Calculated properties

Formula & Symmetry & System & Theory & Remark & Result \\
\hline
TiPd$_{2}$ intermetallic & I4/mmm & - & vdW-DF-cx & - & D(E) averaged from about 0.4 eV below to about 0.4 eV above E$_{F}$ 0.635 states/eV per atom \\
strontium ruthenium arsenide SrRu$_{2}$As$_{2}$ & I4/mmm & - & r²SCAN & - & phonon cutoff energy 35 meV \\
Mg2HgSSe2 & Cmc21 & - & r²SCAN & - & conduction-band effective mass 0.22 m_0 \\
hafnium vanadium oxide HfV$_{2}$O$_{5}$ & C2/c & - & r2SCAN+U & the magnetic order is undecided & net magnetic moment μ 0.5 μ_B/atom \\
orthorhombic PbO & - & Pm replacing Pb, in the growth limit that most favours this defect & r2SCAN+rVV10 with HSE06 band edges & - & energy of defect formation with the Fermi level at the gap centre 0.85 eV \\
amorphous O-Al (40 at.% Al, balance O) & - & Gd replacing Al, site-averaged & HSE06 & this method missed its lab check; a learned potential made the glass; only 2 of 6 sites gave a value & +1 → 0 charge transition level above the valence band top, atoms fixed in the relaxed structure of charge state +1 2.69 eV; vertical (Franck–Condon) +1 → 0 transition level below the CBM 2.90 eV \\
scandium platinum arsenide Sc$_{2}$PtAs & Amm2 & - & r²SCAN & - & occupation n_4p per As atom 4.1; occupied As 4p band centre relative to E$_{F}$ -3.89 eV \\
monoclinic HfO$_{2}$ & P2$_{1}$/c & Ba replacing Hf paired with Ta replacing Hf & r²SCAN & - & transition level ε(1−/2−) measured from the VBM 4.23 eV; transition level ε(2−/3−) measured from the VBM 4.74 eV \\